Computed values

r²SCAN+U run on Tl2PuTa3O12 (R-3m) finished: Pu-site μ_spin magnitude (incl. SOC) = 1.14 μB
r²SCAN+U run on Rb3NpF7 (Cm) finished: magnetic moment at the Np site = 2.60 μB
r²SCAN+rVV10 run on Ga4TeSe3 (P63mc), at 600 K finished: median vg of heat-carrying phonons along the κ_max direction = 1.6 km s⁻¹, median relaxation time of heat-carrying phonons along the highest-κ direction = 19 ps
r²SCAN+U run on PbV4O9 (P4/n), temperature: 300 (remark: without scattering by spins) finished: lattice thermal conductivity along the most conductive direction at 300 K (BTE, r2SCAN+U) = 5.22 W m⁻¹ K⁻¹, average lattice thermal conductivity of the isotopically pure crystal at 300 K (BTE, r2SCAN+U) = 4.24 W m⁻¹ K⁻¹, κph,a (300 K, r2SCAN+U BTE) = 5.22 W m⁻¹ K⁻¹, b-axis κL at 300 K from the phonon BTE with r2SCAN+U = 5.22 W m⁻¹ K⁻¹, phonon thermal conductivity in the c direction at 300 K from the BTE with r2SCAN+U force constants = 2.19 W m⁻¹ K⁻¹